Computed values

Task: estimate the PBE result for the (001) surface of Ba2TaMo3P4 (P42/mcm) (another cut).
Answer: surface energy 1.06 J/m²

Task: estimate the r²SCAN result for a (112)-oriented surface of α-Ta5Si3 (I4/mcm, No. 140).
Answer: surface energy 2.55 J/m²

Task: estimate the r2SCAN+rVV10 result for the (001) surface of cotunnite-type CaH2 (Pnma).
Answer: surface energy 0.81 J/m²

Q: What does r²SCAN give for a (111)-oriented surface of antiperovskite Nd3InC (remark: perhaps lowered by a distortion)?
A: The surface energy is 1.07 J/m².